Simulation summary

Formula  Space group  Method  Average atomic basin volume of yttrium from Bader analysis [Å³]  Average atomic basin volume of nickel from Bader analysis [Å³]  Average atomic basin volume of ruthenium from Bader analysis [Å³]  Average atomic basin volume of germanium from Bader analysis [Å³]
YNiRuGe2  I-4m2  r²SCAN  15.3  13.7  18.8  17.8